Calculated properties

Ti6C5 (C2/m) was studied in PBEsol+DMFT, where its γ_el equals 7.81 mJ/(mol K²).

Within r²SCAN+rVV10, SrSn3S4 (Pm) is found to have a C_V at 50 K of 73.6 J/(mol K), a C_V at 100 K of 135.2 J/(mol K), a C_V at 200 K of 177.6 J/(mol K), a C_V at 298 K of 188.8 J/(mol K), a C_V at 600 K of 196.8 J/(mol K) and a C_V at 1000 K of 198.4 J/(mol K).

TiTaZrAl5 (P4/mmm) was studied in PBEsol+DMFT, where its γ_el equals 8.552 mJ/(mol K²).

Ba4Ag2O (P2_1/m) was studied in r²SCAN, where its E_hull equals 39 meV/atom, its atomisation energy per atom equals 3.30 eV atom⁻¹, its N(E_F) equals 0.50 per eV per atom, its band value of the electronic specific heat coefficient equals 8.19 mJ/(mol K²) and its mass density equals 4.66 g/cc.

WHfMo2S8 (P-6m2) was studied in PBEsol+DMFT, where its γ_el equals 2.14 mJ/(mol K²).

Rb2Cu(H2P2O7)2·2H2O (P-1) was studied in r²SCAN, where its C_V at 50 K equals 112 J/(mol K), its C_V at 100 K equals 211 J/(mol K), its C_V at 200 K equals 341 J/(mol K), its C_V at 298 K equals 434 J/(mol K), its C_V at 600 K equals 589 J/(mol K) and its C_V at 1000 K equals 673 J/(mol K).

Within r²SCAN, hexagonal holmium hydroxide (Ho(OH)3) is found to have a C_V at 50 K of 14.0 J/(mol K), a C_V at 100 K of 39.9 J/(mol K), a C_V at 200 K of 83.3 J/(mol K), a C_V at 298 K of 108.5 J/(mol K), a C_V at 600 K of 136.5 J/(mol K) and a C_V at 1000 K of 147.7 J/(mol K).

Within r²SCAN, Ba2PdH4 (Pnma) is found to have a C_V at 50 K of 47.6 J/(mol K), a C_V at 100 K of 69.3 J/(mol K), a C_V at 200 K of 98.0 J/(mol K), a C_V at 298 K of 118.3 J/(mol K), a C_V at 600 K of 149.8 J/(mol K) and a C_V at 1000 K of 163.8 J/(mol K).

Within PBEsol+DMFT, ScNbGe (P4/nmm) is found to have a γ_el of 10.254 mJ/(mol K²).

Within PET-OMAD-S (machine-learned potential), IrPt3 (Pmmm) is found to have a lowest zone-center optical phonon frequency (negative if imaginary) of 90.54 cm⁻¹, a direction-averaged CLTE at 300 K of 6.709 ppm/°C, a Gruneisen gamma at 300 K of 2.178, a Cp (300 K) of 97.68 J/(mol K) and an entropy at 298.15 K of 153.80 J/(mol K).

Sc14MgZr (Amm2) was studied in r²SCAN, where its E_hull equals 67 meV/atom, its atomisation energy per atom equals 3.93 eV atom⁻¹, its N(E_F) equals 0.89 per eV per atom, its band value of the electronic specific heat coefficient equals 33.6 mJ/(mol K²) and its mass density equals 3.14 g/cc.

Within r²SCAN, ScHf3Ni2 (Pmc21) is found to have an E_hull of 5 meV/atom, an atomisation energy per atom of 5.75 eV atom⁻¹, a N(E_F) of 0.50 per eV per atom, a band value of the electronic specific heat coefficient of 7.02 mJ/(mol K²), a mass density of 10.59 g/cc and a formation energy E_f calculated with spin–orbit coupling (SOC) of -0.351 eV atom⁻¹.

Within PET-OMAD-S (machine-learned potential), Mg2STe (P3m1) is found to have an entropy at 298.15 K of 135.20 J/(mol K).

Y3ZnIn2 (P-3m1) was studied in r²SCAN, where its E_hull equals 39 meV/atom, its atomisation energy per atom equals 3.64 eV atom⁻¹, its N(E_F) equals 0.60 per eV per atom, its band value of the electronic specific heat coefficient equals 8.52 mJ/(mol K²) and its mass density equals 6.15 g/cc.

Cu2ScO4 (I4_1/a) was studied in r²SCAN, where its S_vib at 50 K equals 4.2 J/(mol K), its S_vib at 100 K equals 23.1 J/(mol K), its S_vib at 200 K equals 73.5 J/(mol K), its S_vib at 298 K equals 121.1 J/(mol K), its S_vib at 600 K equals 225.4 J/(mol K) and its S_vib at 1000 K equals 310.1 J/(mol K).

K2ZrGe2O7 (C2/c) was studied in r²SCAN, where its S_vib at 50 K equals 23 J/(mol K), its S_vib at 100 K equals 78 J/(mol K), its S_vib at 200 K equals 185 J/(mol K), its S_vib at 298 K equals 270 J/(mol K), its S_vib at 600 K equals 449 J/(mol K) and its S_vib at 1000 K equals 594 J/(mol K).